Simulation summary

We ran rev-vdW-DF2 on SnGeS2Se2 [C2/m] and found that its unit cell volume is 281.5 Å³, its number of formula units Z is 2 and its volume per atom is 23.46 Å³.
When rhombohedral Sr2AuAs [R3m] is calculated with r2SCAN, the cell volume V (hexagonal axes) is 398.4 Å³ and the number of formula units Z is 3.
When monoclinic SrPt4P6 [C2/c] is calculated with r2SCAN, the unit cell volume (44 atoms) is 764.7 Å³ and the volume per atom is 17.38 Å³.
When trigonal Ta3WC2 [P3m1] is calculated with PBEsol, the conventional cell volume is 79.57 Å³ and the number of formula units Z is 1.